Computed values

We ran GGA-PBE on BaNaPt (space group F-43m, cubic) and found that its unit cell volume (Z = 4) is 396.2 Å³. We ran r2SCAN+D4 on IO5V (space group P2, monoclinic) and found that its unit cell volume is 191.2 Å³ and its number of formula units Z is 2. When Mg5OPb2Sr (space group Cm, monoclinic) is calculated with HSE, the unit cell volume (Z = 2) is 407.4 Å³. When CaNi4O8 (space group P2_1/m, monoclinic) is calculated with r2SCAN+U, the unit cell volume is 265.5 Å³ and the number of formula units Z is 2. We ran HSE06+D3 on Hg2AsI (space group I-42d) and found that its unit cell volume is 527.5 Å³, its number of atoms in the cell is 16 and its volume per atom is 32.97 Å³. When ReS4Ti (space group P-6m2, hexagonal) is calculated with PBE+D3(BJ), the unit cell volume is 105.9 Å³ and the number of atoms in the cell is 6. We ran r²SCAN on PrIrSi (space group I41md) and found that its unit cell volume (Z = 4) is 255.6 Å³ and its volume per atom is 21.30 Å³. When GaI5K2 (space group I4mm, tetragonal) is calculated with r2SCAN+rVV10, the unit cell volume (Z = 2) is 687.4 Å³. When AgGa2In3S4Se4 (space group P-4, tetragonal) is calculated with r²SCAN, the unit cell volume (Z = 1) is 361.1 Å³. When O8Ru3Sr2 (space group C2/m, monoclinic) is calculated with r²SCAN, the unit cell volume (26 atoms) is 359.6 Å³. When RuSiTa (space group Ima2, orthorhombic) is calculated with r2SCAN+rVV10, the unit cell volume is 519.5 Å³, the number of atoms in the cell is 36 and the volume per atom is 14.43 Å³. When B33 NiZr (space group Cmcm, orthorhombic) is calculated with r²SCAN, the unit cell volume (Z = 4) is 132.3 Å³ and the volume per atom is 16.54 Å³. We ran PBE+D4 on BiKP2Se6 (space group P2_1, monoclinic) and found that its unit cell volume (20 atoms) is 532.6 Å³ and its volume per atom is 26.63 Å³. When Cu2GaInSe4 (space group I-4, tetragonal) is calculated with PET-MAD-S 1.6 (machine-learned potential), the unit cell volume is 371.4 Å³ and the number of formula units Z is 2. We ran r²SCAN on Zn2SSe (space group P3m1) and found that its unit cell volume is 253.5 Å³, its number of formula units Z is 3 and its volume per atom is 21.12 Å³. When HfTe (space group P-6m2, hexagonal) is calculated with r2SCAN+rVV10, the unit cell volume (2 atoms) is 46.30 Å³ and the volume per atom is 23.15 Å³. When tetragonal Al3Zr is calculated with PET-OMat (a learned potential that was trained on PBE), at its own relaxed structure and not DFT's, the unit cell volume (16 atoms) is 279.2 Å³ and the volume per atom is 17.45 Å³. When L12 Ir3Ta (space group Pm-3m, cubic) is calculated with GGA-PBE, the unit cell volume (Z = 1) is 59.84 Å³. When CaGa6Pd4 (space group P-6m2, hexagonal) is calculated with GGA-PBEsol, the unit cell volume is 184.2 Å³, the number of formula units Z is 1 and the volume per atom is 16.74 Å³. When CuV2O6 (space group P-1) is calculated with r2SCAN+U, the unit cell volume (Z = 1) is 109.5 Å³. When Zr4C3O (space group Cmmm) is calculated with HSE, the unit cell volume (16 atoms) is 202.4 Å³. We ran r²SCAN on AlMnTh (space group Imma, orthorhombic) and found that its unit cell volume is 250.7 Å³ and its number of atoms in the cell is 12. When C2Co3Li2Ni3 (space group P-4m2, tetragonal) is calculated with PET-OMat-S (machine-learned potential), the unit cell volume (10 atoms) is 103.3 Å³. We ran SevenNet-l3i5+D3(BJ) (machine-learned potential) on SeTeW (space group P-6m2, hexagonal) and found that its unit cell volume is 132.4 Å³ and its number of formula units Z is 2.